According to r²SCAN+rVV10, Hf₀.₈Ta₀.₁₅Zr₀.₀₅O₂.₀₈ glass (remark: a learned potential made the glass) has an electronic dielectric constant of 4.47 and a static permittivity εs of 20.8.
At the r²SCAN+rVV10 with HSE06 band edges level, Ca₃BiN (110) grown on CaF₂ (110) shows a valence band offset of Ca₃BiN with respect to CaF₂ of 7.77 eV and a conduction band offset of Ca₃BiN with respect to CaF₂ of -1.02 eV.